Calculated properties

According to r2SCAN+rVV10, ZrTiNi<sub>2</sub>H<sub>6</sub> (space group Amm2) has a volume of the conventional unit cell (20 atoms) of 145.6 Å³.
At the r2SCAN level, Hf<sub>6</sub>Mo<sub>2</sub>WPd<sub>3</sub> (space group Cmmm) shows a volume of the conventional unit cell of 434.3 Å³ and a number of atoms in the cell of 24.